orthorhombic La2Ag3In5 (Cmc21, #36)
functional: r²SCAN
distance to the convex hull: 9 meV atom⁻¹
cohesive energy (E_coh): 3.29 eV atom⁻¹
DOS at EF: 0.41 per eV per atom
band-structure Sommerfeld coefficient γ_band: 9.6 mJ/(mol K²)
density: 7.99 g/cm3

TiCrP (P-62m)
functional: PBEsol+DMFT
electronic specific heat coefficient Cel/T: 5.043 mJ/(mol K²)

Gd4Si3S12 (R3c)
functional: r²SCAN
vib. entropy (50 K): 66 J/(mol K)
vib. entropy (100 K): 184 J/(mol K)
vib. entropy (200 K): 393 J/(mol K)
vib. entropy (298 K): 549 J/(mol K)
vib. entropy (600 K): 857 J/(mol K)
vib. entropy (1000 K): 1092 J/(mol K)

tetragonal WRuNi2 (P4/mmm, #123)
functional: PBEsol+DMFT
electronic specific heat coefficient Cel/T: 7.260 mJ/(mol K²)

orthorhombic MgTiIn (Pmmn, #59)
functional: r²SCAN
distance to the convex hull: 55 meV atom⁻¹
cohesive energy (E_coh): 3.06 eV atom⁻¹
DOS at EF: 0.41 per eV per atom
band-structure Sommerfeld coefficient γ_band: 2.91 mJ/(mol K²)
density: 5.12 g/cm3

tetragonal CeAgAsO (P4/nmm, #129)
functional: r²SCAN
distance to the convex hull: 0.0 meV atom⁻¹
cohesive energy (E_coh): 5.01 eV atom⁻¹
DOS at EF: 0.22 per eV per atom
band-structure Sommerfeld coefficient γ_band: 2.04 mJ/(mol K²)
density: 7.90 g/cm3

trigonal Co3PtNi2 (P3m1, #156)
functional: PBEsol+DMFT
electronic specific heat coefficient Cel/T: 97.20 mJ/(mol K²)

rhombohedral Hf2NbN2 (R3m, #160)
functional: PBEsol+DMFT
electronic specific heat coefficient Cel/T: 5.065 mJ/(mol K²)